DFT results

Task: estimate the r²SCAN+rVV10 result for TlAuCl4 [P-1].
Answer: D_calc 5.53 g/cm^3, energy relative to competing phases 38 meV per atom and crystal binding energy relative to isolated atoms 2.66 eV per atom